- CaMg₁₄MnO₁₆ (space group P4/mmm, No. 123): r2SCAN+U (remark: without scattering by spins) lattice thermal conductivity along a at 300 K by the Boltzmann equation in r2SCAN+U 18.75 W/(m K), lattice thermal conductivity along b at 300 K by the Boltzmann equation in r2SCAN+U 18.75 W/(m K), lattice thermal conductivity along c at 300 K by the Boltzmann equation in r2SCAN+U 19.56 W/(m K), lattice thermal conductivity in its best direction at 300 K by the Boltzmann equation in r2SCAN+U 19.56 W/(m K), mean lattice thermal conductivity with one isotope of each element at 300 K by the Boltzmann equation in r2SCAN+U 19.47 W/(m K)